Simulation summary

rev-vdW-DF2 predicts that HfPt<sub>2</sub>S<sub>2</sub>Se<sub>4</sub> in Cm, No. 8 has a ΔE<sub>f</sub> of -0.74 eV per atom. r²SCAN+U predicts that NaNi<sub>2</sub>O<sub>4</sub> in Imma, No. 74 has a ΔE<sub>f</sub> of -1.07 eV per atom. r²SCAN gives Sr<sub>2</sub>PuRuO<sub>6</sub> in P2<sub>1</sub>/c, No. 14 a ΔE<sub>f</sub> of -2.69 eV per atom. MACE-MPA-0 (machine-learned potential) gives LaPt<sub>2</sub>Al<sub>2</sub> in I4/mmm, No. 139 a ΔE<sub>f</sub> of -1.13 eV per atom. r²SCAN gives SrSbO<sub>3</sub> in P2<sub>1</sub>/c, No. 14 a ΔE<sub>f</sub> of -2.20 eV per atom. LDA predicts that Nb2Ni2SiGe in Imma has a ΔE<sub>f</sub> of -0.65 eV per atom. r²SCAN+rVV10 gives SrLa<sub>2</sub>Bi<sub>9</sub> in P4/mmm, No. 123 a ΔE<sub>f</sub> of -0.60 eV per atom. r²SCAN+rVV10 predicts that CuAu<sub>2</sub>GeP<sub>2</sub> in Cmmm, No. 65 has a ΔE<sub>f</sub> of 0.03 eV per atom.